compound	space group	method	result
CaI₂·2H₂O	C2/m	r2SCAN+rVV10	rms displacement along one axis at 0 K (Ca) 0.060 Å; rms displacement along one axis at 0 K (O) 0.093 Å; rms displacement along one axis at 0 K (H) 0.178 Å; rms displacement along one axis at 0 K (I) 0.053 Å
beta-ZnP₂	P2₁/c	r2SCAN meta-GGA	rms displacement along one axis at 0 K (Zn) 0.045 Å; rms displacement along one axis at 0 K (P) 0.047 Å
Ac₂Zr₂O₇	Fd3̄m	r2SCAN meta-GGA	rms displacement along one axis at 0 K (Ac) 0.031 Å; rms displacement along one axis at 0 K (Zr) 0.033 Å; rms displacement along one axis at 0 K (O) 0.058 Å
Gd₅Pb₃	P6₃/mcm	r2SCAN meta-GGA	rms displacement along one axis at 0 K (Gd) 0.038 Å; rms displacement along one axis at 0 K (Pb) 0.034 Å
InF₃	R3̄c	r2SCAN meta-GGA	rms displacement along one axis at 0 K (In) 0.037 Å; rms displacement along one axis at 0 K (F) 0.068 Å
Gd₂IrO₆	P2₁2₁2₁	r2SCAN meta-GGA	rms displacement along one axis at 0 K (Gd) 0.032 Å; rms displacement along one axis at 0 K (Ir) 0.026 Å; rms displacement along one axis at 0 K (O) 0.057 Å
CsIn₇S₉	Pmmn	r2SCAN+rVV10	rms displacement along one axis at 0 K (Cs) 0.055 Å; rms displacement along one axis at 0 K (In) 0.043 Å; rms displacement along one axis at 0 K (S) 0.055 Å
CaRu₂O₆	P3̄1m	r2SCAN meta-GGA	rms displacement along one axis at 0 K (Ca) 0.050 Å; rms displacement along one axis at 0 K (Ru) 0.033 Å; rms displacement along one axis at 0 K (O) 0.056 Å
AgCuGaF₆	C2/c	r2SCAN meta-GGA	rms displacement along one axis at 0 K (Ag) 0.048 Å; rms displacement along one axis at 0 K (Cu) 0.047 Å; rms displacement along one axis at 0 K (Ga) 0.043 Å; rms displacement along one axis at 0 K (F) 0.068 Å
CrSb2S6	C2/m	r2SCAN+rVV10	rms displacement along one axis at 0 K (Cr) 0.042 Å; rms displacement along one axis at 0 K (Sb) 0.038 Å; rms displacement along one axis at 0 K (S) 0.053 Å
Na₂Zn(OH)₄	P2₁/c	r2SCAN meta-GGA	rms displacement along one axis at 0 K (Na) 0.068 Å; rms displacement along one axis at 0 K (Zn) 0.048 Å; rms displacement along one axis at 0 K (O) 0.070 Å; rms displacement along one axis at 0 K (H) 0.141 Å
CaCoSi₄O₁₀	Ccce	r2SCAN+U	rms displacement along one axis at 0 K (Ca) 0.050 Å; rms displacement along one axis at 0 K (Co) 0.043 Å; rms displacement along one axis at 0 K (Si) 0.042 Å; rms displacement along one axis at 0 K (O) 0.064 Å
ZnBr₂	I4₁/acd	r2SCAN+rVV10	rms displacement along one axis at 0 K (Zn) 0.053 Å; rms displacement along one axis at 0 K (Br) 0.054 Å
MnZrSe₃	P2₁/m	r2SCAN+rVV10	rms displacement along one axis at 0 K (Mn) 0.052 Å; rms displacement along one axis at 0 K (Zr) 0.041 Å; rms displacement along one axis at 0 K (Se) 0.043 Å
Y₄TiSi₂O₉F₆	Cmcm	r2SCAN meta-GGA	rms displacement along one axis at 0 K (Y) 0.035 Å; rms displacement along one axis at 0 K (Ti) 0.038 Å; rms displacement along one axis at 0 K (Si) 0.040 Å; rms displacement along one axis at 0 K (O) 0.054 Å; rms displacement along one axis at 0 K (F) 0.063 Å
La₃ScS₆	Pnnm	r2SCAN meta-GGA	rms displacement along one axis at 0 K (La) 0.036 Å; rms displacement along one axis at 0 K (Sc) 0.048 Å; rms displacement along one axis at 0 K (S) 0.052 Å
Ca₂YAgSe₄	P2/m	r2SCAN+rVV10	rms displacement along one axis at 0 K (Ag) 0.064 Å; rms displacement along one axis at 0 K (Ca) 0.052 Å; rms displacement along one axis at 0 K (Y) 0.041 Å; rms displacement along one axis at 0 K (Se) 0.044 Å
Ca8PtN4	F-43m	r2SCAN meta-GGA	rms displacement along one axis at 0 K (Ca) 0.052 Å; rms displacement along one axis at 0 K (Pt) 0.045 Å; rms displacement along one axis at 0 K (N) 0.064 Å
Ni2Sc2O7	Fd-3m	r2SCAN+U	rms displacement along one axis at 0 K (Ni) 0.031 Å; rms displacement along one axis at 0 K (Sc) 0.044 Å; rms displacement along one axis at 0 K (O) 0.050 Å
Cs₂Se₃	Cmc2₁	r2SCAN+rVV10	rms displacement along one axis at 0 K (Cs) 0.051 Å; rms displacement along one axis at 0 K (Se) 0.054 Å
GaGeS	R3̄m	r2SCAN+rVV10	rms displacement along one axis at 0 K (Ga) 0.045 Å; rms displacement along one axis at 0 K (Ge) 0.043 Å; rms displacement along one axis at 0 K (S) 0.053 Å
Ca₃(BO₃)As	P6₃/mmc	r2SCAN meta-GGA	rms displacement along one axis at 0 K (Ca) 0.050 Å; rms displacement along one axis at 0 K (B) 0.052 Å; rms displacement along one axis at 0 K (As) 0.044 Å; rms displacement along one axis at 0 K (O) 0.060 Å
stannite Cu₂ZnSiS₄	-	r2SCAN meta-GGA	rms displacement along one axis at 0 K (Cu) 0.052 Å; rms displacement along one axis at 0 K (Zn) 0.048 Å; rms displacement along one axis at 0 K (Si) 0.047 Å; rms displacement along one axis at 0 K (S) 0.049 Å
C₄H₃AgN₂O	P2₁/c	r2SCAN+rVV10	rms displacement along one axis at 0 K (Ag) 0.052 Å; rms displacement along one axis at 0 K (C) 0.063 Å; rms displacement along one axis at 0 K (O) 0.076 Å; rms displacement along one axis at 0 K (N) 0.063 Å; rms displacement along one axis at 0 K (H) 0.134 Å
CoBO₃	R3̄c	r2SCAN+U	rms displacement along one axis at 0 K (Co) 0.031 Å; rms displacement along one axis at 0 K (B) 0.048 Å; rms displacement along one axis at 0 K (O) 0.047 Å
CrSeS	P6₃mc	r2SCAN+rVV10	rms displacement along one axis at 0 K (Cr) 0.041 Å; rms displacement along one axis at 0 K (Se) 0.041 Å; rms displacement along one axis at 0 K (S) 0.049 Å
Cs₆K₃AlSb₄	P6₃/mmc	r2SCAN+rVV10	rms displacement along one axis at 0 K (Cs) 0.053 Å; rms displacement along one axis at 0 K (K) 0.068 Å; rms displacement along one axis at 0 K (Al) 0.058 Å; rms displacement along one axis at 0 K (Sb) 0.047 Å
Ca₂CdTeO₆	P2₁/c	r2SCAN meta-GGA	rms displacement along one axis at 0 K (Ca) 0.049 Å; rms displacement along one axis at 0 K (Cd) 0.037 Å; rms displacement along one axis at 0 K (Te) 0.028 Å; rms displacement along one axis at 0 K (O) 0.059 Å
BaCa₂In₆O₁₂	P6̄	r2SCAN meta-GGA	rms displacement along one axis at 0 K (Ba) 0.038 Å; rms displacement along one axis at 0 K (Ca) 0.046 Å; rms displacement along one axis at 0 K (In) 0.032 Å; rms displacement along one axis at 0 K (O) 0.056 Å
ordered Cd₀.₅Zn₀.₅Se	P4̄m2	r2SCAN+rVV10	rms displacement along one axis at 0 K (Cd) 0.046 Å; rms displacement along one axis at 0 K (Zn) 0.050 Å; rms displacement along one axis at 0 K (Se) 0.044 Å
Ag₆CrF₁₂	R3̄	r2SCAN meta-GGA	rms displacement along one axis at 0 K (Ag) 0.046 Å; rms displacement along one axis at 0 K (Cr) 0.043 Å; rms displacement along one axis at 0 K (F) 0.076 Å
PrNi₂B₂C	I4/mmm	r2SCAN meta-GGA	rms displacement along one axis at 0 K (Pr) 0.032 Å; rms displacement along one axis at 0 K (Ni) 0.040 Å; rms displacement along one axis at 0 K (B) 0.060 Å; rms displacement along one axis at 0 K (C) 0.056 Å